crystal  space group  case  method  result
CaGaSiH  P3m1  on the lattice of SrGaSiH  PBEsol  calculated minimum direct band gap 1.104 eV
LiMg2AlGe2  P-4m2  -  r2SCAN  mean atomic volume 20 A^3/atom